Simulation summary

SbPOF8 (P21/c) by the Bethe-Salpeter equation for an X-ray absorption spectrum (on r2SCAN's bands) -> P K-edge XANES first-peak cross section (BSE) 1.31 Mb